First-principles data

compound & symmetry & system & functional & remark & result \\
\hline
CaNi₃Ga₂ & P6/mmm & - & r2SCAN+rVV10 & - & αV/3 at 300 K (r2SCAN, full QHA) 12.7 ppm/K; r²SCAN fraction of the positive part of CTE(300 K) compensated by modes with γi < 0 0.00 % \\
Hf3NiPt2Zn3 & P-62m & - & r2SCAN & - & density of electronic states at εF 0.56 per eV per atom \\
a-Zr₀.₈Mg₀.₁₂Sr₀.₀₈O₁.₆₄₃N₀.₁₀₅ & - & - & r2SCAN+rVV10 & a learned potential made the glass & Cahill–Pohl κ_min at 300 K 1.1 W/mK; high-T Cahill-Watson-Pohl minimum thermal conductivity 1.2 W/mK; P-wave velocity VP 5.96 km s⁻¹; transverse sound speed cT 3.07 km s⁻¹ \\
InBAs₂ & P3m1 & - & SOGGA11 & - & formation energy per atom 0.3 eV per atom \\
SrHfTeO₆ & P-31c & evaluated at temperature T = 600 K & r2SCAN & - & cubic-to-harmonic force ratio in percent at classical thermal displacements 19; 4ph percentage of the scattering rate of heat-carrying modes 9; percentage contribution of tunneling to thermal conductivity 11 \\
CuZnO₂ & Pna2₁ & - & r2SCAN+U & the magnetic order is undecided & largest atomic magnetic moment 0.69 μB; μ_0M_s 0.26 T; ferromagnetic stabilization energy relative to the lowest competing magnetic order 0.0 meV per magnetic atom \\
RbKTl₂S₂ & Pm & - & r2SCAN+D3(BJ) & - & ω_max(Γ) of the simulation cell 228.1 cm^-1 \\
zinc blende BAs & - & diffusion of interstitial P, 1+ charge state & RPA+ on HSE06's orbitals & this method missed its lab check & 3D migration barrier 1.21 eV \\